{"formula": "C6H18Cr2N12", "sg": "#148", "xc": "rVV10", "conventional cell volume (hexagonal axes) [Å³]": 1157, "number of formula units Z": 3, "volume per atom [Å³]": 10.15}